Calculated properties

At the DFT-r2SCAN level, MgZnGa5 (P4/mmm) shows a conventional cell volume (Z = 1) of 125.9 Å³.
At the DFT-r2SCAN level, Cu2PtNiAl2 (P4mm) shows a cell volume V of 76.49 Å³ and a number of atoms in the cell of 6.